Simulation summary

Q: What does r2SCAN with HSE06 band edges give for promethium substituting for lithium (Pm<sub>Li</sub>) in beta-trilithium phosphate (site 2a at 0 0.16 0, in the growth that favours it most) (remark: further charges may be stable)?
A: The defect formation energy at the valence band maximum (q = +2) is -5.39 eV, the defect formation energy at the valence band maximum (q = +1) is 0.07 eV, the defect formation energy at the valence band maximum (q = 0) is 5.00 eV, the defect formation energy at the valence band maximum (q = -1) is 12.32 eV, the defect formation energy at the valence band maximum (q = -2) is 19.53 eV and the defect formation energy at the valence band maximum (q = -3) is 27.82 eV.

Q: What does r2SCAN meta-GGA give for ScHfAu2Ga2 in P-6m2?
A: The free-carrier plasma frequency is 3.47 eV, the Fermi-surface rms average of v<sub>F</sub> is 4.08 ×10⁵ m/s, the interconnect figure of merit ρλ is 19.3 ×10⁻¹⁶ Ω m², the minimum plasma frequency is 3.13 eV, the maximum plasma energy ħω_p is 4.05 eV and the best-axis ρλ is 13.2 ×10⁻¹⁶ Ω m².

Task: estimate the r2SCAN meta-GGA result for a (100) slab of cubic Laves phase Co<sub>2</sub>Y in Fd-3m (outermost layer a half layer of Co, subsurface Y).
Answer: work function φ 3.17 eV

Q: What does HSE06 hybrid DFT give for Cl migration by the vacancy mechanism in ZrO2 in P21/c (monoclinic, on O's site, paired with a vacancy of O, charge +3)?
A: The (1 0 0) in-plane migration barrier is 1.91 eV and the highest TS energy among impurity hops is 1.60 eV.